DFT results

1. tetragonal NiOsAl2 in P4/mmm, tetragonal: vdW-DF-C09 average volume per atom 12.8 Å³ per atom